Computed values

compound  symmetry  functional  cell volume V [Å³]  number of atoms in the cell  volume per atom [Å³]
orthorhombic magnesium niobium oxide MgNb2O5  Cmcm, orthorhombic  PBEsol  393.3  32  12.29